r²SCAN+U+rVV10 run on Cs2NbVBr6 in No. 164 finished: calculated density = 4.72 g/cm³, formation energy with respect to competing phases = 45 meV/atom